monoclinic FeMnF6 (C2/c) by DFT-HSE06 => mean altermagnetic splitting in HSE06 0.170 eV
Cu2O(SO4) (Fddd) by a study of an altermagnet's splitting in HSE06 (with r²SCAN+U's k-mesh correction) (remark: from a coarse k-mesh) => mean altermagnetic splitting in HSE06 0.074 eV